Simulation summary

formula	space group	method	V<sub>zz</sub> at the Ge nucleus [×10²¹ V/m²]	Ge-site field-gradient asymmetry parameter	absolute value of eQV_zz/h at the germanium nucleus [MHz]	highest NQR transition frequency for Ge [MHz]
Na3GeSe3	P21/c	r²SCAN+rVV10	-4.94	0.24	23.4	3.88